Calculated properties

Hf1 Te1 (space group P4/nmm, #129) | r²SCAN+rVV10 | bulk elastic modulus 54 GPa
molybdenum digermanide (space group Pnma, #62), negative charge carriers (e⁻) | r²SCAN + SOC (remark: The undoped crystal's own electrons and holes change the coefficient by 10 μV/K or more up to 10²⁰ per cm³ at 300 K, up to 10²⁰ at 600 K and up to 10²¹ at 900 K, and the second set's often at heavier doping and lower temperature too. Those values, of which some even have their sign reversed, hang on the overlap, and on giving electrons and holes the same relaxation time) | S (300 K, doping 1e+18 cm⁻³) 3 μV K⁻¹ | S (300 K, doping 1e+20 cm⁻³) 0 μV K⁻¹ | S (300 K, doping 1e+21 cm⁻³) -26 μV K⁻¹
Ba2 Ce1 Se5 Zn1 (space group Cmc21, #36) | r²SCAN+rVV10 | energy separation ΔE to the next valence band 0.07 eV
Bi1 Rb1 S4 Si1 (space group P21/c, #14), negative charge carriers (e⁻) | r²SCAN + SOC | (PF/τ)_max (300 K) 4.7 ×10¹⁰ W/(m K² s) | (PF/τ)_max (600 K) 9.0 ×10¹⁰ W/(m K² s) | (PF/τ)_max (900 K) 11 ×10¹⁰ W/(m K² s)
Hf4BCS2 (space group P2/m) | DFT-r2SCAN | interband part of Im ε(ω) at a photon energy of 0.5 eV 44 | interband part of Im ε(ω) at a photon energy of 0.75 eV 41 | interband part of Im ε(ω) at a photon energy of 1 eV 13 | interband part of Im ε(ω) at a photon energy of 1.25 eV 6.8 | interband part of Im ε(ω) at a photon energy of 1.5 eV 4.3 | interband part of Im ε(ω) at a photon energy of 2 eV 4.5
Ca2 Ni2 Zn1 (space group Immm, #71) | HSEsol | computed Eg 0.00 eV
Br3 Cu1 Fe1 I1 (space group P1, #1) | r²SCAN+U+rVV10 | electron effective mass 12.00 m_0
HP-bismuth(III) oxide (space group P31c, #159), +0.8% biaxial strain in the (0001) plane | DFT-r2SCAN | static k value 37.8 [experiment: unstrained Bi2O3 (P21/c): static permittivity = 18.2 (298 K, at 2 MHz)]
Y3CuGeSe7 (space group P63), Sb on Ge's site, in the growth that favours it most | r²SCAN with HSE06 band edges | E_form at the VBM (q = +1) 0.36 eV | E_form at the VBM (q = 0) 1.52 eV | E_form at the VBM (q = -1) 2.89 eV
N4 Si1 Sn1 Zn2 (space group Pmn21, #31), Al-on-Si substitution | the study of a defect (r²SCAN+rVV10, against HSE06's band edges) | ΔHf of the defect at EF = E_VBM + Eg/2 in its most favorable growth limit 0.82 eV
La2 Te5 (space group P21/m, #11), Se-on-Te substitution (site 5 of 5), 1 in 20 | r²SCAN+D3(BJ) (remark: doubtful) | length of lattice vector c 22.67 Å
C2H4F2O6Pb2S2 (space group C2/c, #15) | r²SCAN + SOC | VB spin splitting 0.00 meV | VB spin-splitting coefficient α 0.00 eV Å | energy separation of the spin-split conduction bands 0.00 meV | spin-splitting parameter α of the conduction band 0.00 eV Å